First-principles data

Task: estimate the DFT-r2SCAN result for CrPd6Sn (P4/mmm).
Answer: shortest Cr–Pd distance 2.75 Å, shortest Pd–Pd distance 2.75 Å and shortest Pd–Sn distance 2.81 Å

Q: What does DFT-r2SCAN give for RbVWO6 (P312)?
A: The distance to the convex hull is 100 meV per atom, the cohesive energy per atom is 5.74 eV per atom, the density is 4.92 g cm⁻³ and the heat of formation with spin-orbit effects included is -2.349 eV per atom.

Q: What does r²SCAN+rVV10 give for In5SnBi2 (Pbam)?
A: The plasma energy is 6.12 eV, the Fermi velocity vF (rms) is 9.38 ×10⁵ m/s, the ρλ is 13.1 ×10⁻¹⁶ Ω m², the min. plasma freq. is 5.64 eV, the plasma frequency along the direction where it is highest is 6.72 eV and the figure of merit ρλ along the optimal transport axis is 11.3 ×10⁻¹⁶ Ω m².

Task: estimate the r²SCAN with HSE06 band edges result for tantalum-site manganese (Mn_Ta) in orthorhombic CaBi2Ta2O9 (remark: further charges may be stable).
Answer: (+/0) donor level below the conduction band 3.59 eV, (0/-) acceptor level above the valence band 0.86 eV, (0/-) acceptor level below the conduction band 3.39 eV, (-/2-) double acceptor level above the valence band 2.60 eV, (-/2-) double acceptor level below the conduction band 1.65 eV and (2-/3-) triple acceptor level above the valence band 3.16 eV

Task: estimate the r²SCAN+rVV10 result for Mg2TeS (I-42d).
Answer: bulk modulus B 49 GPa

Q: What does r²SCAN and r²SCAN+rVV10 give for Sr2YAlTe5 (Cmc21)?
A: The εs is 14.0.

Q: What does r²SCAN+U+rVV10 give for NiO2 (Pnnm)?
A: The modulus of elasticity in shear is 62 GPa and the modulus of elasticity in tension is 163 GPa.

Task: estimate the DFT-r2SCAN result for Sr2SnO2Se2 (C2/m).
Answer: vibrational free energy at 50 K 38 meV per atom, vibrational free energy at 100 K 34 meV per atom, vibrational free energy at 200 K 15 meV per atom, vibrational free energy at 298 K -14 meV per atom, vibrational free energy at 600 K -144 meV per atom and vibrational free energy at 1000 K -374 meV per atom